orthorhombic La2Ag2Si3 in Cmcm was studied in DFT-r2SCAN, where its formation energy equals -0.6 eV per atom.
Hole carriers in monoclinic Bi4GeS7 in Cm was studied in r²SCAN + spin-orbit coupling (remark: The undoped crystal's own electrons and holes change the coefficient by 10 μV/K or more up to 10¹⁹ per cm³ at 600 K and up to 10²⁰ at 900 K, and the second set's often at heavier doping and lower temperature too. Those values, of which some even have their sign reversed, hang on the gap, and on giving electrons and holes the same relaxation time. r2SCAN usually makes a gap too narrow. HSE06 gives these bands a gap of 0.56 eV), where its Seebeck coefficient S at T = 300 K and doping concentration 1e+18 cm⁻³ equals 598 uV/K, its Seebeck coefficient S at T = 300 K and doping concentration 1e+19 cm⁻³ equals 405 uV/K, its Seebeck coefficient S at T = 300 K and doping concentration 1e+20 cm⁻³ equals 214 uV/K and its Seebeck coefficient S at T = 300 K and doping concentration 1e+21 cm⁻³ equals 62 uV/K.
Within r²SCAN+rVV10, rhombohedral Sc2GeBr2 in R-3m (at 300 K) is found to have a median velocity of phonons carrying heat along the best-conducting direction of 1.9 km s⁻¹ and a κ-weighted median phonon lifetime for transport along the most conductive direction of 14 ps.
Co3Si in Pm-3m was studied in r²SCAN + spin-orbit coupling, where its spin magnetisation equals 1.17 T.